{"formula": "orthorhombic Ga6Mn2P", "sg": "P21212", "xc": "r2SCAN meta-GGA", "volume of the unit cell [Å³]": 598.0, "number of formula units Z": 4}
{"formula": "tetragonal MnTiYSi2", "sg": "I-4m2", "xc": "r2SCAN meta-GGA", "unit-cell volume (10 atoms) [Å³]": 174.2}
{"formula": "tetragonal BiAgSTe", "sg": "P4/nmm", "xc": "r2SCAN meta-GGA", "cell volume V [Å³]": 206.8, "number of atoms in the cell": 8, "volume per atom [Å³]": 25.85}
{"formula": "monoclinic TiAlGdCaO6", "sg": "Pc", "xc": "r2SCAN+U", "volume of the unit cell (Z = 2) [Å³]": 215.2}
{"formula": "InGeI2Br", "sg": "Cm", "xc": "HSE06 hybrid DFT", "unit-cell volume [Å³]": 762.3, "number of formula units Z": 4}
{"formula": "trigonal MoW4Nb", "sg": "P3m1", "xc": "rMS-RPBEl", "cell volume [Å³]": 96.33, "number of atoms in the cell": 6, "volume per atom [Å³]": 16.05}
{"formula": "tetragonal TaTe4 (tantalum tetratelluride)", "sg": "P4/ncc", "xc": "r2SCAN+rVV10", "unit cell volume [Å³]": 1776, "number of formula units Z": 12}
{"formula": "Ir2PtNiSi4", "sg": "Pm", "xc": "PET-OMat-S (machine-learned potential)", "unit-cell volume (8 atoms) [Å³]": 113.6}